DFT results

Crystal	Symmetry	System	Method	Remark	Result
cubic In$_4$Pt$_3$Pd	Im-3m	+1.5% strain applied along the [110] axis	HISS+SOC	-	theoretical band gap 0.00 eV
orthorhombic Zr$_2$CaTeO$_8$	Cmmm	substitutional Al impurity at the Zr site	DD-RSH-CAM	further charges may be stable	transition level above valence band (+2/+1) 0.57 eV; transition level below conduction band (+2/+1) 4.88 eV; transition level above valence band (+1/-1) 2.66 eV; transition level below conduction band (+1/-1) 2.80 eV
rhombohedral Ga$_2$Zr$_5$C$_3$	R-3m	-	LDA	-	density of states within about 0.2 eV of the Fermi level 0.310 states/eV per atom
monoclinic MnSiS$_4$	C2/m	-	r2SCAN+rVV10 and HSE06	-	electronic permittivity 9.49; ionic permittivity 5.62; refractive index 3.08; birefringence 1.228; reflectance below the gap 0.260; electronic polarisability 19.4 Å³ per formula unit
rhombohedral IrRh$_2$La$_6$N	R3	-	r2SCAN	-	interband ε2 (0.5 eV) 63; interband ε2 (0.75 eV) 41; interband ε2 (1 eV) 28; interband ε2 (1.25 eV) 20; interband ε2 (1.5 eV) 18; interband ε2 (2 eV) 15
Ca3Hg	Pnma	-	r2SCAN	-	bulk modulus 25 GPa
tetragonal AuMg$_4$Sc$_5$	P4/mmm	-	r2SCAN	-	states at Fermi level with spin-orbit coupling 0.74 per eV per atom
cubic InCa$_3$N	Pm-3m	-	r2SCAN	-	absorption of a small sphere in water (400 to 700 nm) 20 μm²/μm³; absorption of a small sphere in water (700 to 1350 nm) 18 μm²/μm³
tetragonal tin monoxide	-	Sn self-interstitial, optimal growth conditions for forming the defect	r2SCAN+rVV10 with HSE06 band edges	further charges may be stable	formation energy with Fermi level in mid gap 4.36 eV
CrRh3	Pm-3m	(110) surface, ending in 2 Rh over CrRh	r2SCAN	-	work function 4.39 eV
trigonal TiSi$_3$C$_4$	P3m1	pressurized to 7.5 GPa	r2SCAN	-	lowest optical phonon at the zone centre (negative if imaginary) 113.2 cm⁻¹; mean lattice thermal conductivity at 300 K 151.1 W/(m K); lattice thermal conductivity across the c axis at 300 K 197.5 W/(m K); lattice thermal conductivity along the c axis at 300 K 58.29 W/(m K); mean lattice thermal conductivity at 300 K with a single isotope of each element 173.6 W/(m K)
Hf2PtZn	Amm2	-	r2SCAN	-	mean interband ε2 from 800 to 2500 nm 36
Ba2SrCa7Mg2	I4mm	-	PBEsol	-	lowest optical phonon at the zone centre (negative if imaginary) 46.15 cm⁻¹
monoclinic Au$_3$Ni	C2/m	substitutional Pd impurity at the Ni site, on 1 of 8 sublattice sites	r2SCAN	doubtful: it includes the strain energy of another functional's geometry	substitution energy -0.68 eV
SrLa3VO8	Cmcm	-	r2SCAN	-	mean electron mass 5.20 m_e
Ag2Sb2MnSe6	C2/m	on the lattice of Ag2Sb2MnS6	r2SCAN	-	density of states within about 0.4 eV of the Fermi level 0.329 states/eV per atom; spin polarisation near the Fermi level 36.59 %; shear modulus (Hill average) 32.45 GPa; Young's modulus (Hill average) 87.08 GPa; largest spin moment on one atom 4.150 μB; Poisson's ratio (Hill average) 0.342
rhombohedral PbRaCl$_6$	R-3	-	r2SCAN	-	energy of formation -1.59 eV/atom
Na2Cm(CO3)(PO4)	P21/m	-	r2SCAN	-	sizes of spin moments (with spin-orbit coupling, Cm) 6.23 μB
orthorhombic CuTmB$_5$O$_{10}$	Ibam	-	r2SCAN and HSE06	-	electronic permittivity 2.97; ionic permittivity 3.90; refractive index 1.72; birefringence 0.133; reflectance below the gap 0.071; electronic polarisability 15.6 Å³ per formula unit
orthorhombic Pt$_2$LuSi	Pnma	-	r2SCAN	-	states at Fermi level with spin-orbit coupling 0.33 per eV per atom; cohesive energy with spin-orbit coupling 6.00 eV/atom
amorphous Si67La25Ti8 oxide	-	-	a learned potential	-	density 3.368 g/cm³; number density 66.714 atoms/nm³; mean coordination of the cations 4.788
tetragonal InFeTeO$_6$	P4$_2$nm	-	r2SCAN+U	-	hole mass (in the ab plane) 1.9 m_e; hole mass (along c) 2.3 m_e
monoclinic TeSe$_2$	C2	absolute temperature 300 K	r2SCAN+rVV10	-	median speed (heat carriers along the worst direction) 0.93 km/s; median lifetime (heat carriers along the worst direction) 9.9 ps
Fe$_3$Al$_2$Si$_4$(001) (Cmcm)/BiSe$_2$(10-1) (C2/m)	-	-	r2SCAN+rVV10	-	shortest distance across 2.33 Å; interface dipole -1.71 eV
monoclinic lithium barium phosphate	-	substitutional Sb impurity at the P site, on 1 of 6 sublattice sites	HSE06	-	theoretical widest gap near the Fermi level 5.212 eV; theoretical gap between filled and empty levels 5.212 eV
tetragonal ordered In$_{0.5}$Al$_{0.5}$S	I4/mcm	-	r2SCAN	-	net moment 0.00 μB/atom
monoclinic ScPaCa$_2$P$_4$	P2/m	-	HSE06	-	theoretical least direct gap 0.81 eV; theoretical band gap with spin-orbit coupling 0.76 eV; theoretical least direct gap with spin-orbit coupling 0.76 eV
CsTlPb2Cl6	R3	-	r2SCAN	-	mean electron mass 1.01 m_e
tetragonal Bi$_2$InCa	P4/mmm	-	r2SCAN+rVV10	-	colour CIELAB (L*) 88; colour CIELAB (a*) 1; colour CIELAB (b*) 5; colour CIELAB (C*) 5
tetragonal Sn$_{15}$Be$_{16}$ReAs$_{32}$	P-4	-	r2SCAN	-	bulk modulus 69 GPa
trigonal ordered Cd$_{0.5}$Zn$_{0.5}$Te	P3m1	-	HSE06	-	theoretical least direct gap 1.69 eV; theoretical band gap with spin-orbit coupling 1.38 eV; theoretical least direct gap with spin-orbit coupling 1.38 eV
trigonal RhCu$_2$RbCl$_8$	P-3	-	r2SCAN+rVV10	-	nearest neighbours (Cu–Cl) 2.17 Å; nearest neighbours (Rh–Cl) 2.34 Å; nearest neighbours (Rb–Cl) 3.46 Å